## W3FeS4 [P-1]
r2SCAN meta-GGA results
remark: another spin order may be lower
magnetic moment: 3.98 μB/formula unit

## HfPdCu2 [Pmmn]
r2SCAN meta-GGA results
magnetic moment: 0.00 μB/formula unit

## Bi2FeRuO6 [R3]
r2SCAN meta-GGA results
remark: another spin order may be lower
magnetic moment: 4.82 μB/formula unit

## PbAlF5 [Cmmm]
r²SCAN+rVV10 results
magnetic moment: 0.00 μB/formula unit